Simulation summary

With r2SCAN, we obtain for half-Heusler lithium zinc phosphide (LiZnP) a Cv (T = 50 K) of 11.4 J/(mol K), a Cv (T = 100 K) of 31.5 J/(mol K), a Cv (T = 200 K) of 55.8 J/(mol K), a Cv (T = 298 K) of 64.8 J/(mol K), a Cv (T = 600 K) of 72.0 J/(mol K) and a Cv (T = 1000 K) of 73.8 J/(mol K).

Calculations on Rh1 Sb1 Se4 (space group C2/m) with r2SCAN+rVV10 yield a Cv (T = 50 K) of 41.4 J/(mol K), a Cv (T = 100 K) of 96.0 J/(mol K), a Cv (T = 200 K) of 132.6 J/(mol K), a Cv (T = 298 K) of 141.6 J/(mol K), a Cv (T = 600 K) of 147.6 J/(mol K) and a Cv (T = 1000 K) of 148.8 J/(mol K).

Calculations on the strontium yttrium silver selenide SrYAgSe3 (space group P21/m) with r2SCAN+rVV10 yield a Cv (T = 50 K) of 63.0 J/(mol K), a Cv (T = 100 K) of 114.0 J/(mol K), a Cv (T = 200 K) of 139.2 J/(mol K), a Cv (T = 298 K) of 144.6 J/(mol K), a Cv (T = 600 K) of 148.2 J/(mol K) and a Cv (T = 1000 K) of 149.4 J/(mol K).

Calculations on Al1 Ge1 P1 (space group P3m1) with r2SCAN yield a Cv (T = 50 K) of 11.4 J/(mol K), a Cv (T = 100 K) of 30.0 J/(mol K), a Cv (T = 200 K) of 54.3 J/(mol K), a Cv (T = 298 K) of 64.2 J/(mol K), a Cv (T = 600 K) of 72.0 J/(mol K) and a Cv (T = 1000 K) of 73.8 J/(mol K).

Calculations on Mo1 O5 S1 (space group P-1) with r2SCAN+U yield a Cv (T = 50 K) of 18.2 J/(mol K), a Cv (T = 100 K) of 46.9 J/(mol K), a Cv (T = 200 K) of 88.2 J/(mol K), a Cv (T = 298 K) of 113.4 J/(mol K), a Cv (T = 600 K) of 150.5 J/(mol K) and a Cv (T = 1000 K) of 164.5 J/(mol K).

With r2SCAN, we obtain for layered double perovskite La2CuSnO6 a Cv (T = 50 K) of 38 J/(mol K), a Cv (T = 100 K) of 97 J/(mol K), a Cv (T = 200 K) of 171 J/(mol K), a Cv (T = 298 K) of 205 J/(mol K), a Cv (T = 600 K) of 236 J/(mol K) and a Cv (T = 1000 K) of 245 J/(mol K).

With r2SCAN, we obtain for SrCuTeO6 (space group P312) a Cv (T = 50 K) of 27.9 J/(mol K), a Cv (T = 100 K) of 70.2 J/(mol K), a Cv (T = 200 K) of 133.2 J/(mol K), a Cv (T = 298 K) of 169.2 J/(mol K), a Cv (T = 600 K) of 207.0 J/(mol K) and a Cv (T = 1000 K) of 217.8 J/(mol K).

Calculations on AgGe2As3 (space group Cc) with r2SCAN yield a Cv (T = 50 K) of 50.4 J/(mol K), a Cv (T = 100 K) of 97.2 J/(mol K), a Cv (T = 200 K) of 132.0 J/(mol K), a Cv (T = 298 K) of 141.0 J/(mol K), a Cv (T = 600 K) of 147.6 J/(mol K) and a Cv (T = 1000 K) of 148.8 J/(mol K).

With r2SCAN, we obtain for NaScP2S6 (space group Fdd2) a Cv (T = 50 K) of 54 J/(mol K), a Cv (T = 100 K) of 117 J/(mol K), a Cv (T = 200 K) of 183 J/(mol K), a Cv (T = 298 K) of 212 J/(mol K), a Cv (T = 600 K) of 238 J/(mol K) and a Cv (T = 1000 K) of 245 J/(mol K).

Calculations on the yttrium nickel cobalt oxide Y2NiCoO6 (space group P21/c) with r2SCAN+U yield a Cv (T = 50 K) of 20 J/(mol K), a Cv (T = 100 K) of 69 J/(mol K), a Cv (T = 200 K) of 151 J/(mol K), a Cv (T = 298 K) of 193 J/(mol K), a Cv (T = 600 K) of 233 J/(mol K) and a Cv (T = 1000 K) of 243 J/(mol K).

With r2SCAN+rVV10, we obtain for the barium samarium indium sulfide Ba3SmInS6 (space group R-3c) a Cv (T = 50 K) of 91 J/(mol K), a Cv (T = 100 K) of 180 J/(mol K), a Cv (T = 200 K) of 242 J/(mol K), a Cv (T = 298 K) of 258 J/(mol K), a Cv (T = 600 K) of 271 J/(mol K) and a Cv (T = 1000 K) of 273 J/(mol K).

Calculations on Dy1 I1 S1 (space group Pmmn) with r2SCAN+rVV10 yield a Cv (T = 50 K) of 32.1 J/(mol K), a Cv (T = 100 K) of 52.5 J/(mol K), a Cv (T = 200 K) of 66.9 J/(mol K), a Cv (T = 298 K) of 71.1 J/(mol K), a Cv (T = 600 K) of 73.8 J/(mol K) and a Cv (T = 1000 K) of 74.4 J/(mol K).